{"compound": "rock-salt RbI", "space_group": "Fm-3m", "method": "r2SCAN", "conventional cell volume (Z = 4) [Å³]": 405.8}
{"compound": "BaIrZn2", "space_group": "Cmcm", "method": "r2SCAN", "volume of the unit cell [Å³]": 368.6, "number of formula units Z": 4}
{"compound": "strontium oxide", "space_group": "#194", "method": "optB86b-vdW", "cell volume [Å³]": 80.88, "number of atoms in the cell": 4}
{"compound": "TiO2(CO2)", "space_group": "C2", "method": "r²SCAN+rVV10", "cell volume (Z = 26) [Å³]": 2014}